Simulation summary

According to r2SCAN, Mg4Ir2GaSi in #187 has an optical dielectric constant (real part, 633 nm) of 2.6 and an imaginary relative permittivity (2nk) at 633 nm of 15.

According to r2SCAN, Ho2ZnS4 in #62 has a conduction-band Fröhlich electron–phonon coupling constant of 1.72, a conduction-band polaron binding energy of 63 meV, a conduction-band polaron mass of 0.86 m₀, a hole Fröhlich coupling constant of 1.74, an Eb (hole polaron) of 64 meV and a hole-polaron mass m_pol of 0.95 m₀.